DFT results

Task: estimate the isotropic Eliashberg theory in PBEsol result for Sc3ZrNb2N6 [Cmcm, no. 63].
Answer: superconducting temperature by isotropic Eliashberg theory 1.1 K

Q: What does isotropic Eliashberg theory in r2SCAN give for MoTc6C [P3m1, no. 156]?
A: The superconducting temperature by isotropic Eliashberg theory is 12.2 K.

Q: What does isotropic Eliashberg theory in r2SCAN give for Nb5GeB2 [I4/mcm] (spin-orbit: if heavy)?
A: The superconducting temperature by isotropic Eliashberg theory is 0.0 K.